Formula, Space group, Theory, Result, measured
tetragonal CGe2Si, P-4m2, GFN1-xTB (tight binding), average volume per atom 18.0 Å^3/atom, -
anti-CdCl2-type dicesium oxide, R-3m, mBJ, calculated bandgap 2.89 eV, band gap = 2.0 eV (n-type)
Mg5ScAl7Si5N18, P1, r²SCAN, total (electronic + ionic) dielectric constant 9.1, -
orthorhombic F6MnV, Imma, r2SCAN+U, magnetization M 0.75 μB/atom, -